Formula  Space group  Theory  Density of states within about 0.2 eV of the Fermi level [states/eV per atom]  Mean Fermi velocity [10⁵ m/s]
TiMoCu₂  P4mm, tetragonal  LDA (VWN)  1.052  2.157